| compound | symmetry | system | theory | remark | result |
|---|---|---|---|---|---|
| MgO6Sr2Te | #12 | fluorine dopant on an oxygen site, Wyckoff site 8j, x = 0.02, y = 0.26, z = 0.28, optimal growth conditions for forming the defect | r²SCAN with HSE06 band edges | further charges may be stable | defect formation energy of the +1 charge state for EF at the valence band edge -1.62 eV; defect formation energy of the 0 charge state for EF at the valence band edge 2.06 eV; defect formation energy of the -1 charge state for EF at the valence band edge 5.61 eV |
| BeTe2Zn | #31 | tellurium vacancy, 2a position (0, 0.1, 0.38), optimal growth conditions for forming this defect | r²SCAN+rVV10 with HSE06 band edges | further charges may be stable | defect formation energy of the +2 charge state for EF at the valence band edge 1.47 eV; defect formation energy of the +1 charge state for EF at the valence band edge 2.24 eV; defect formation energy of the 0 charge state for EF at the valence band edge 2.15 eV; defect formation energy of the -1 charge state for EF at the valence band edge 3.88 eV; defect formation energy of the -2 charge state for EF at the valence band edge 5.36 eV |
| vysotskite (palladium sulfide) | - | nickel dopant on a palladium site, 2c position, (x, y, z) = (0, 0.5, 0), growth chemical potentials minimizing the defect's E_form | r²SCAN with HSE06 band edges | - | defect formation energy of the 0 charge state for EF at the valence band edge 0.07 eV |
| SrP2 | P21/c | As on P's site, site 4e at 0.43 0.6 0.28, in the growth that favours it most | r²SCAN with HSE06 band edges | - | defect formation energy of the 0 charge state for EF at the valence band edge 0.13 eV |
| CdCu2Se3SnTe | #8 | fluorine dopant on a selenium site, 2a position (0.88, 0, 0.77), optimal growth conditions for forming this defect | r²SCAN+rVV10 with HSE06 band edges | - | defect formation energy of the +1 charge state for EF at the valence band edge 1.00 eV; defect formation energy of the -1 charge state for EF at the valence band edge 1.79 eV |
| M-terbium tantalate | - | magnesium dopant on a terbium site, in the growth regime where the defect forms most readily | r²SCAN with HSE06 band edges | further charges may be stable | defect formation energy of the +3 charge state for EF at the valence band edge -0.03 eV; defect formation energy of the +2 charge state for EF at the valence band edge 0.89 eV; defect formation energy of the +1 charge state for EF at the valence band edge 2.34 eV; defect formation energy of the 0 charge state for EF at the valence band edge 2.57 eV; defect formation energy of the -1 charge state for EF at the valence band edge 3.46 eV |
| AuCuGa2O4 | #187 | chromium dopant on a copper site, in the growth regime where the defect forms most readily | r²SCAN with HSE06 band edges | - | defect formation energy of the +1 charge state for EF at the valence band edge 2.98 eV; defect formation energy of the 0 charge state for EF at the valence band edge 3.76 eV |
| AlO3Si | #162 | carbon dopant on an oxygen site, in the growth regime where the defect forms most readily | r²SCAN with HSE06 band edges | - | defect formation energy of the +2 charge state for EF at the valence band edge 3.20 eV; defect formation energy of the +1 charge state for EF at the valence band edge 3.76 eV; defect formation energy of the 0 charge state for EF at the valence band edge 5.39 eV; defect formation energy of the -1 charge state for EF at the valence band edge 7.83 eV; defect formation energy of the -2 charge state for EF at the valence band edge 12.74 eV |
| bismuth selenide | #12 | arsenic dopant on a selenium site, 4i site at (0.17, 0, 0.14), under the growth conditions most favorable for the defect | r²SCAN+rVV10 with HSE06 band edges | - | defect formation energy of the +1 charge state for EF at the valence band edge 0.73 eV; defect formation energy of the 0 charge state for EF at the valence band edge 1.24 eV; defect formation energy of the -1 charge state for EF at the valence band edge 1.29 eV |
| O8Sr2Ti3 | #12 | chlorine dopant on an oxygen site, 4i site at (0.4, 0, 0.53), under the growth conditions most favorable for the defect | r²SCAN with HSE06 band edges | further charges may be stable | defect formation energy of the +1 charge state for EF at the valence band edge -2.65 eV |
| TmAcWO6 | P312 | Tm on Ac's site, in the growth that favours it most | r²SCAN with HSE06 band edges | - | defect formation energy of the +1 charge state for EF at the valence band edge 0.49 eV; defect formation energy of the 0 charge state for EF at the valence band edge 1.59 eV |
| 15R-zinc sulfide | #160 | holmium dopant on a zinc site, 3a position (0, 0, 0.4), optimal growth conditions for forming this defect | r²SCAN with HSE06 band edges | - | defect formation energy of the +1 charge state for EF at the valence band edge -0.64 eV; defect formation energy of the 0 charge state for EF at the valence band edge 2.74 eV; defect formation energy of the -1 charge state for EF at the valence band edge 6.14 eV; defect formation energy of the -2 charge state for EF at the valence band edge 10.56 eV |
| CrVO4-type InPO4 | Cmcm | In vacancy, in the growth that favours it most | r²SCAN with HSE06 band edges | further charges may be stable | defect formation energy of the +1 charge state for EF at the valence band edge 6.70 eV; defect formation energy of the -1 charge state for EF at the valence band edge 7.16 eV; defect formation energy of the -2 charge state for EF at the valence band edge 8.37 eV; defect formation energy of the -3 charge state for EF at the valence band edge 11.33 eV |
| K2NiF4-type HfO4Sr2 | - | interstitial hydrogen atom, in the growth regime where the defect forms most readily | r²SCAN with HSE06 band edges | The perfect crystal gains by a distortion that a defect or a carrier set off in another calculation, so it is probably unstable at 0 K, and these numbers are for the undistorted form | defect formation energy of the +1 charge state for EF at the valence band edge -1.87 eV; defect formation energy of the -1 charge state for EF at the valence band edge 4.50 eV |
| chalcopyrite BeP2Si | - | interstitial hydrogen atom, in the growth regime where the defect forms most readily | r²SCAN with HSE06 band edges | - | defect formation energy of the +1 charge state for EF at the valence band edge 0.93 eV; defect formation energy of the -1 charge state for EF at the valence band edge 3.61 eV |
| Mg3O6W | #148 | manganese dopant on a magnesium site, in the growth regime where the defect forms most readily | r²SCAN with HSE06 band edges | further charges may be stable | defect formation energy of the +2 charge state for EF at the valence band edge -4.94 eV; defect formation energy of the +1 charge state for EF at the valence band edge -2.77 eV; defect formation energy of the 0 charge state for EF at the valence band edge -0.07 eV |
| antiperovskite BiMg3N | - | nitrogen self-interstitial, in the growth regime where the defect forms most readily | r²SCAN with HSE06 band edges | - | defect formation energy of the +1 charge state for EF at the valence band edge 2.95 eV; defect formation energy of the 0 charge state for EF at the valence band edge 2.73 eV; defect formation energy of the -1 charge state for EF at the valence band edge 3.20 eV; defect formation energy of the -2 charge state for EF at the valence band edge 5.12 eV |
| BeCd3S4 | #121 | nitrogen dopant on a sulfur site, in the growth regime where the defect forms most readily | r²SCAN with HSE06 band edges | - | defect formation energy of the +3 charge state for EF at the valence band edge 2.66 eV; defect formation energy of the +2 charge state for EF at the valence band edge 2.25 eV; defect formation energy of the +1 charge state for EF at the valence band edge 2.52 eV; defect formation energy of the 0 charge state for EF at the valence band edge 3.52 eV; defect formation energy of the -1 charge state for EF at the valence band edge 4.21 eV |
| CsPrS2 | R-3m | Cl on S's site, in the growth that favours it most | r²SCAN+rVV10 with HSE06 band edges | further charges may be stable | defect formation energy of the +1 charge state for EF at the valence band edge -1.86 eV; defect formation energy of the 0 charge state for EF at the valence band edge 1.10 eV |
| C21H14BrClN2 | #2 | oxygen dopant on a chlorine site, at the chemical potentials of the host's decomposition phases | r²SCAN+rVV10 with HSE06 band edges | - | defect formation energy of the +1 charge state for EF at the valence band edge 1.15 eV; defect formation energy of the 0 charge state for EF at the valence band edge 0.58 eV; defect formation energy of the -1 charge state for EF at the valence band edge 2.78 eV |
| Ag2In2STe3 | #5 | nitrogen dopant on a sulfur site, in the growth regime where the defect forms most readily | r²SCAN+rVV10 with HSE06 band edges | - | defect formation energy of the 0 charge state for EF at the valence band edge 3.44 eV; defect formation energy of the -1 charge state for EF at the valence band edge 3.48 eV |
| lithium hafnate | #15 | interstitial hydrogen atom, in the growth regime where the defect forms most readily | r²SCAN with HSE06 band edges | - | defect formation energy of the +1 charge state for EF at the valence band edge -2.08 eV; defect formation energy of the -1 charge state for EF at the valence band edge 6.92 eV |
| BiO6SbSn | #149 | oxygen vacancy, in the growth regime where the defect forms most readily | r²SCAN with HSE06 band edges | further charges may be stable | defect formation energy of the +2 charge state for EF at the valence band edge -1.50 eV; defect formation energy of the +1 charge state for EF at the valence band edge 0.17 eV; defect formation energy of the 0 charge state for EF at the valence band edge 1.51 eV; defect formation energy of the -1 charge state for EF at the valence band edge 4.57 eV; defect formation energy of the -2 charge state for EF at the valence band edge 7.50 eV |
| Ag5S6Sr2Y | #12 | neodymium dopant on an yttrium site, in the growth regime where the defect forms most readily | r²SCAN with HSE06 band edges | - | defect formation energy of the 0 charge state for EF at the valence band edge -0.08 eV |
| Er2MgSe4 | Fd-3m | Er vacancy, in the growth that favours it most | r²SCAN+rVV10 with HSE06 band edges | further charges may be stable | defect formation energy of the +3 charge state for EF at the valence band edge 1.66 eV; defect formation energy of the +2 charge state for EF at the valence band edge 1.89 eV; defect formation energy of the +1 charge state for EF at the valence band edge 2.36 eV; defect formation energy of the -1 charge state for EF at the valence band edge 4.42 eV; defect formation energy of the -2 charge state for EF at the valence band edge 4.95 eV; defect formation energy of the -3 charge state for EF at the valence band edge 6.33 eV |
| ISe4Tc3 | #14 | bromine dopant on an iodine site, in the growth regime where the defect forms most readily | r²SCAN+rVV10 with HSE06 band edges | Its formation energy is below zero at every Fermi level, so either the crystal takes up this defect in bulk, or a competing phase that would limit it isn't listed | defect formation energy of the 0 charge state for EF at the valence band edge -0.35 eV |
| CuGaO3SSr2 | #129 | lanthanum dopant on a strontium site, 2c position, (x, y, z) = (0.25, 0.25, 0.18), growth chemical potentials minimizing the defect's E_form | r²SCAN with HSE06 band edges | - | defect formation energy of the +1 charge state for EF at the valence band edge -0.15 eV; defect formation energy of the 0 charge state for EF at the valence band edge 1.90 eV |
| hexagonal perovskite Ba5O15Ta4 | - | tantalum vacancy, 2d position, fractional coordinates 1/3, 2/3, 0.9, growth conditions that best promote this defect | r²SCAN with HSE06 band edges | further charges may be stable | defect formation energy of the +1 charge state for EF at the valence band edge 4.64 eV; defect formation energy of the 0 charge state for EF at the valence band edge 5.33 eV; defect formation energy of the -1 charge state for EF at the valence band edge 6.77 eV; defect formation energy of the -2 charge state for EF at the valence band edge 8.09 eV; defect formation energy of the -3 charge state for EF at the valence band edge 10.13 eV; defect formation energy of the -5 charge state for EF at the valence band edge 12.39 eV |
| Ag2SnTeS2 | Imm2 | Sn vacancy, in the growth that favours it most | r²SCAN+rVV10 with HSE06 band edges | - | defect formation energy of the +2 charge state for EF at the valence band edge 1.53 eV; defect formation energy of the +1 charge state for EF at the valence band edge 1.25 eV; defect formation energy of the 0 charge state for EF at the valence band edge 1.22 eV; defect formation energy of the -1 charge state for EF at the valence band edge 2.26 eV; defect formation energy of the -2 charge state for EF at the valence band edge 3.52 eV |
| SeTeZn2 | #160 | selenium vacancy, in the growth regime where the defect forms most readily | r²SCAN+rVV10 with HSE06 band edges | - | defect formation energy of the +2 charge state for EF at the valence band edge 0.92 eV; defect formation energy of the +1 charge state for EF at the valence band edge 1.96 eV; defect formation energy of the 0 charge state for EF at the valence band edge 2.09 eV |
| HgMgO2 | #166 | mercury self-interstitial, at the chemical potentials of the host's decomposition phases | r²SCAN with HSE06 band edges | - | defect formation energy of the +2 charge state for EF at the valence band edge 1.39 eV; defect formation energy of the +1 charge state for EF at the valence band edge 3.38 eV; defect formation energy of the 0 charge state for EF at the valence band edge 5.67 eV; defect formation energy of the -1 charge state for EF at the valence band edge 8.50 eV; defect formation energy of the -2 charge state for EF at the valence band edge 11.98 eV |
| GaAl3N4 | Cm | O on N's site, site 2a at 0.44 0 0.76, in the growth that favours it most | r²SCAN with HSE06 band edges | - | defect formation energy of the +1 charge state for EF at the valence band edge -2.01 eV; defect formation energy of the -1 charge state for EF at the valence band edge 6.79 eV |